{"compound": "Hf3Pd4", "space_group": "R-3", "method": "r²SCAN", "enthalpy of formation [eV/atom]": -0.73}
{"compound": "Cu3Ru", "space_group": "Pm-3m", "method": "DFT-LDA", "softest optical mode frequency at q = 0 (negative if unstable) [cm^-1]": 162.9}
{"compound": "CdSc2SiO6", "space_group": "R3", "method": "r²SCAN", "enthalpy of formation [eV/atom]": -2.97}
{"compound": "a-In14Ge22Se6S58", "method": "r²SCAN", "remark": "a learned potential made the glass", "ε(0)": 10.379}
{"compound": "Ag3P11", "space_group": "Cm", "system": "Ag vacancy, site 2a at 0 0 0", "method": "HSE", "remark": "From another starting structure this defect rearranged the whole cell, so a lower form exists, its energies are upper limits, and its levels may be wrong", "acceptor ionization energy (-/0) [eV]": 0.04, "(-/0) CTL below the CBM [eV]": 1.40}
{"compound": "amorphous Zn40Ga36Al24 oxide", "method": "r²SCAN+rVV10", "remark": "a learned potential made the glass", "dens. [g cm⁻³]": 4.808, "Young's modulus [GPa]": 111.756, "mean cation coordination number": 4.377, "bond length averaged over all bonds [angstrom]": 1.902, "formation energy relative to the pure elements [eV/atom]": -2.157}
{"compound": "Ca2Ni4RhAs3", "space_group": "P-4m2", "method": "r²SCAN", "density of states at the Fermi level [per eV per atom]": 0.74}
{"compound": "TiNb14Cr", "space_group": "Cmmm", "method": "r²SCAN", "Ti-3d N(EF) per eV per Ti atom": 1.21, "Nb-4d N(EF) per eV per Nb atom": 1.01, "Cr-3d N(EF) per eV per Cr atom": 0.79}
{"compound": "Ba2ZnTeO6", "space_group": "Fm-3m", "method": "r²SCAN", "mean atoms-in-molecules (AIM) charge on Ba [e]": 1.60, "mean atoms-in-molecules (AIM) charge on Zn [e]": 1.44, "mean atoms-in-molecules (AIM) charge on Te [e]": 3.36, "mean atoms-in-molecules (AIM) charge on O [e]": -1.33}
{"compound": "Co2NiV", "space_group": "R-3m", "method": "r²SCAN", "crystallographic density Dx [g cm⁻³]": 8.69}
{"compound": "TiNi2Ga–aluminum nitride (0001) interface", "method": "r²SCAN", "interfacial energy per unit area (γ_int) [J/m2]": 2.11}
{"compound": "Lu3O6Sc", "space_group": "R-3", "system": "missing oxygen atom, 18f position, fractional coordinates 0.03, 0.21, 0.4, synthesis conditions most favouring the defect", "method": "r²SCAN with HSE06 band edges", "formation energy with the Fermi level at midgap [eV]": -0.46}
{"compound": "InLiMg2Se4", "space_group": "Pmn21", "system": "nitrogen dopant on a selenium site, Wyckoff position 2a (0, 0.83, 0.12)", "method": "r²SCAN+rVV10 with HSE06 band edges", "zero-phonon transition energy for electron capture by the q = 0 defect [eV]": 2.17, "mean phonon energy Eph for capture of an electron by the 0 charge state [meV]": 34, "PL peak position for radiative electron capture by the 0 charge state [eV]": 1.60}
{"compound": "CNY4", "space_group": "Imma", "method": "r²SCAN", "shear modulus of elasticity [GPa]": 46, "Young's modulus [GPa]": 116}
{"compound": "C5H8BF3N2", "space_group": "P21/m", "method": "r²SCAN+rVV10", "remark": "has imaginary modes", "highest lattice vibrational frequency [cm^-1]": 3297, "maximum longitudinal phonon frequency at the Gamma point [cm^-1]": 3296}
{"compound": "Ge3Se2Te", "space_group": "P3m1", "system": "(10-10) facet, outermost layer half a plane of GeSe, subsurface GeSe, from the bulk band edges", "method": "r²SCAN+rVV10", "surface ionization energy [eV]": 4.72}
{"compound": "Hf2TiNi4Ge4", "space_group": "Immm", "method": "r²SCAN", "hafnium 5d occupation number per atom": 3.1, "occupied Hf 5d band centre relative to EF [eV]": -3.18, "titanium 3d occupation number per atom": 3.0, "occupied Ti 3d band centre relative to EF [eV]": -1.96, "nickel 3d occupation number per atom": 8.9, "occupied Ni 3d band centre relative to EF [eV]": -2.44}
{"compound": "O4PdSm2", "space_group": "Cmce", "method": "r²SCAN", "nearest-neighbour bond length d(Pd–O) [angstrom]": 2.05, "nearest-neighbour bond length d(Sm–O) [angstrom]": 2.27}
{"compound": "CaLaGaO4", "space_group": "Pnma", "system": "at 600 K", "method": "r²SCAN", "phonon frequency at which cumulative κ_lat reaches 50% of the total [cm^-1]": 54, "phonon frequency at which cumulative κ_lat reaches 90% of the total [cm^-1]": 158}
{"compound": "Re4S3Se5", "space_group": "P3m1", "system": "lattice fixed to that of W4S3Se5", "method": "r²SCAN+D3(BJ)", "softest optical mode frequency at q = 0 (negative if unstable) [cm^-1]": 13.23}
{"compound": "scheelite O4PYb", "system": "at T = 600 K", "method": "r²SCAN", "phonon frequency below which 50% of the heat is carried for a grain size of 100 nm [cm^-1]": 83, "phonon frequency below which 90% of the heat is carried for a grain size of 100 nm [cm^-1]": 459}
{"compound": "SrCaSn2O6", "space_group": "P4/mmm", "method": "GGA-PBEsol", "theoretical energy band gap [eV]": 1.48}
{"compound": "Bi3CaSr", "space_group": "Pnna", "method": "r²SCAN+rVV10", "density of states at the Fermi level with spin-orbit coupling [per eV per atom]": 0.28}
{"compound": "FH6NSi", "space_group": "R3m", "system": "under 2 GPa pressure", "method": "HSE06+BSE", "Eb^exc of the direct-exciton ground state [eV]": 1.073, "reflectivity R(λ = 589 nm) [%]": 6.470, "refractive index at 589 nm": 1.682}
{"compound": "F3Ir", "space_group": "R-3c", "system": "oxygen dopant on a fluorine site", "method": "r²SCAN with HSE06 band edges", "acceptor ionization energy (-/0) [eV]": 2.37, "(-/0) CTL below the CBM [eV]": 0.86}
{"compound": "MgSeTe7Zn7", "space_group": "Pmm2", "method": "r²SCAN", "bulk modulus B0 [GPa]": 50}
{"compound": "P-31m Li2ZrF6(10-11) on P63/mmc BN(0001)", "method": "r²SCAN+rVV10", "work of separation [J/m2]": 0.169, "shortest distance across the interface [angstrom]": 2.69, "interface dipole [eV]": 0.0467}
{"compound": "Cr5HfP3", "space_group": "P21/m", "method": "r²SCAN", "shear modulus of elasticity [GPa]": 89.4, "Young's modulus [GPa]": 215, "Poisson's coefficient ν": 0.20, "crystallographic density Dx [g cm⁻³]": 7.37, "bulk modulus B [GPa]": 119, "universal anisotropic index": 0.09}
{"compound": "Al0.625Ga0.375As0.625Sb0.375/indium phosphide, strained to InP (001)", "method": "HSE06 + SOC", "conduction-band offset (InP minus Al0.625Ga0.375As0.625Sb0.375) [eV]": -0.645, "valence-band offset (Al0.625Ga0.375As0.625Sb0.375 minus InP) [eV]": 0.489, "theoretical Eg(Al0.625Ga0.375As0.625Sb0.375) [eV]": 1.539, "theoretical Eg(InP) [eV]": 1.384}
{"compound": "Ta1−xMox (x = 0.75)", "space_group": "Im-3m", "system": "configurationally random alloy", "method": "r²SCAN", "mixing enthalpy ΔH_mix [meV/atom]": -106.4, "regular-solution coefficient of the mixing energy [eV per shared site]": -0.567, "crystallographic density Dx [g cm⁻³]": 12.05, "volume expansion relative to Vegard's rule [%]": -0.4}
{"compound": "β-BaO6P2", "system": "at T = 300 K", "method": "r²SCAN", "phonon frequency below which 50% of the heat is carried for a grain size of 100 nm [cm^-1]": 82, "phonon frequency below which 90% of the heat is carried for a grain size of 100 nm [cm^-1]": 572}
{"compound": "AgO4PZn", "space_group": "P21/c", "system": "strontium dopant on a silver site", "method": "HSE", "(-/+) CTL above the VBM [eV]": 3.32, "(-/+) CTL below the CBM [eV]": 0.27}